Simulation summary

LAK gives Cu₂YGe₂ in I4/mmm, no. 139 a unit-cell volume (Z = 2) of 173.4 Å³.
HSE gives TiPdSi in Pnma a cell volume of 174.8 Å³ and a number of atoms in the cell of 12.